According to DFT (r2SCAN), Y2Fe3Si (P6_3/mmc, #194) has a total magnetic moment of 0.00 μB/formula unit.
At the r2SCAN+rVV10 level, BaAg2SiS4 (I-42m) shows a total magnetic moment of 0.00 μB/formula unit.
At the r2SCAN0 level, KGdSeS (P2/m, #10) (remark: another spin order may be lower) shows a total magnetic moment of 7.0 μB/formula unit.
At the r2SCAN+U level, YNiO3 (R-3) shows a total magnetic moment of 1.0 μB/formula unit.
According to MS2, Cs2TlMnH6 (Fm-3m, #225) (remark: another spin order may be lower) has a total magnetic moment of 3.98 μB/formula unit.
At the DFT (PBEsol) level, CuAu-I-type platinum manganese (remark: in its own antiferromagnetic order) shows a total magnetic moment of 0.00 μB/formula unit.
At the HSE06+D3 level, CuAl2AsSe2 (I-4m2, #119) shows a total magnetic moment of 0.00 μB/formula unit.
At the DFT (PBEsol) level, Li4Co3NiO8 (R-3m, #166) (remark: doubtful) shows a total magnetic moment of 1.00 μB/formula unit.
At the DFT (r2SCAN) level, MnCoZn2 (I4/mmm, #139) shows a total magnetic moment of 0.00 μB/formula unit.
At the r2SCAN+rVV10 level, BaSbF (I4/mmm, #139) shows a total magnetic moment of 0.00 μB/formula unit.
According to optB88-vdW, HfMnAu6 (C2/m, #12) has a total magnetic moment of 4.20 μB/formula unit.
At the PBE+U level, Co2InGaO5 (P6_3/mmc, #194) shows a total magnetic moment of 0.00 μB/formula unit.
At the PBEsol+SOC level, CuNiGe3O8 (Cm) (remark: another spin order may be lower) shows a total magnetic moment of 2.99 μB/formula unit.
At the DFT (r2SCAN) level, Ti8Co16Ga3Ge4C2 (R-3m, #166) shows a total magnetic moment of 15.00 μB/formula unit.
At the r2SCAN+rVV10 level, HfTe (I4_1md, #109) shows a total magnetic moment of 0.00 μB/formula unit.
According to DFT-LDA, TaTiCo4Al4 (Cmmm, #65) (remark: another spin order may be lower) has a total magnetic moment of 5.14 μB/formula unit.
According to r2SCAN+rVV10, K2LiVAs2 (Ibam, #72) has a total magnetic moment of 2.00 μB/formula unit.
At the r2SCAN+rVV10 level, AgCaPO4 (P3m1, #156) shows a total magnetic moment of 0.00 μB/formula unit.
At the DFT (r2SCAN) level, Ca2CuNiN2 (Pmmm) shows a total magnetic moment of 0.00 μB/formula unit.
According to HISS, MnGa4 (Im-3m, #229) (remark: not the ground state) has a total magnetic moment of 2.44 μB/formula unit.
According to hybrid DFT (HSE06), Cu2Ti3O8 (C2/m, #12) (remark: other calculations of this phase find no net moment) has a total magnetic moment of 2.00 μB/formula unit.
At the optB86b-vdW+SOC level, NbCo2Pt (P4/mmm, #123) shows a total magnetic moment of 0.77 μB/formula unit.
According to DFT (r2SCAN), In2Ta3S6 (P-62m) has a total magnetic moment of 0.00 μB/formula unit.
At the AM05 level, MoCo3 (Pmmn, #59) (remark: another spin order may be lower) shows a total magnetic moment of 1.18 μB/formula unit.
According to r2SCANh, Mg3Sb2 (P-3m1) has a total magnetic moment of 0.00 μB/formula unit.
At the DFT (r2SCAN) level, calcium magnesium oxide (R-3m, #166) shows a total magnetic moment of 0.00 μB/formula unit.
According to DFT (PBE), Rb2AuI (P-6m2) has a total magnetic moment of 0.00 μB/formula unit.
At the DFT (r2SCAN) level, VBe4C3 (R-3m) (remark: the magnetic order is undecided) shows a total magnetic moment of 0.00 μB/formula unit.
According to DFT (r2SCAN), SrMgSi (Pnma, #62) has a total magnetic moment of 0.00 μB/formula unit.
According to DFT (r2SCAN), Ti3VRu2Si4 (Amm2, #38) (remark: another spin order may be lower) has a total magnetic moment of 1.14 μB/formula unit.
According to r2SCAN+rVV10, CsIO2F2 (Pca21) has a total magnetic moment of 0.00 μB/formula unit.
At the DFT (r2SCAN) level, potassium hexafluoroplumbate (P-3m1, #164) shows a total magnetic moment of 0.00 μB/formula unit.